First-principles data

Compound; Space group; Method; Remark; Result; lab value
LaMgCuP2; No. 156; r2SCAN; -; "E_above_hull 0.0 meV atom⁻¹; crystal binding energy relative to isolated atoms 4.32 eV per atom; D_calc 4.65 g/cc"; -
Cs2KInAs2; Ibam; r2SCAN+rVV10; -; "E_above_hull 0.0 meV atom⁻¹; crystal binding energy relative to isolated atoms 2.53 eV per atom; D_calc 4.40 g/cc"; -
ordered Ba0.8Sr0.2Te; No. 166; r2SCAN+rVV10; -; "E_above_hull 5 meV atom⁻¹; crystal binding energy relative to isolated atoms 4.43 eV per atom; D_calc 5.05 g/cc; spin-orbit-corrected formation energy per atom -2.088 eV per atom"; -
orthorhombic silicon diselenide; -; r2SCAN+rVV10; -; "E_above_hull 15 meV atom⁻¹; crystal binding energy relative to isolated atoms 3.90 eV per atom; D_calc 3.68 g/cc"; "density = 3.65 g/cm³; SiSe2 (phase not stated): cohesive energy = 3.61 eV per atom (heats of formation)"
C12H18N4NiO3; No. 2; r2SCAN+rVV10; -; "E_above_hull 150 meV atom⁻¹; crystal binding energy relative to isolated atoms 4.66 eV per atom; D_calc 1.78 g/cc"; -
KCdPuTe3; No. 63; r2SCAN+rVV10; -; "E_above_hull 4 meV atom⁻¹; crystal binding energy relative to isolated atoms 3.38 eV per atom; D_calc 6.21 g/cc; spin-orbit-corrected formation energy per atom -1.117 eV per atom"; -
barium manganese fluoride; No. 140; r2SCAN+U; -; "E_above_hull 81 meV atom⁻¹; D_calc 4.40 g/cc"; BaMnF4 (Cmc21): density = 4.634 g/cm³ (X-ray density)
Ra3IrO6; No. 12; r2SCAN; -; "E_above_hull 0.0 meV atom⁻¹; crystal binding energy relative to isolated atoms 4.97 eV per atom; D_calc 8.95 g/cc; spin-orbit-corrected formation energy per atom -2.118 eV per atom"; -
Na2AcPuSe4; No. 10; r2SCAN+rVV10; -; "E_above_hull 11 meV atom⁻¹; crystal binding energy relative to isolated atoms 4.45 eV per atom; D_calc 6.12 g/cc; spin-orbit-corrected formation energy per atom -1.858 eV per atom"; -
RbNiPaSe3; No. 63; r2SCAN+rVV10; -; "E_above_hull 0.0 meV atom⁻¹; crystal binding energy relative to isolated atoms 4.82 eV per atom; D_calc 6.49 g/cc; spin-orbit-corrected formation energy per atom -1.374 eV per atom"; -
Tm2(CO3)3; I213; r2SCAN; 4f levels left out; "E_above_hull 0.0 meV atom⁻¹; D_calc 4.72 g/cc"; -
FeGaF6; No. 148; r2SCAN+U; -; "E_above_hull 7 meV atom⁻¹; D_calc 4.12 g/cc"; -
Cs2KCa2Br7; No. 139; r2SCAN+rVV10; -; "E_above_hull 43 meV atom⁻¹; crystal binding energy relative to isolated atoms 3.61 eV per atom; D_calc 3.44 g/cc"; -
Cs2LiTi3F12; R-3m; r2SCAN+U; -; "E_above_hull 0.0 meV atom⁻¹; D_calc 3.72 g/cc"; -
C22H22MnN8O6S2; P-1; r2SCAN+rVV10; -; "E_above_hull 211 meV atom⁻¹; crystal binding energy relative to isolated atoms 4.95 eV per atom; D_calc 1.61 g/cc"; -
K2CeBr4Cl2; No. 12; r2SCAN+rVV10; -; "E_above_hull 25 meV atom⁻¹; crystal binding energy relative to isolated atoms 3.67 eV per atom; D_calc 3.44 g/cc"; -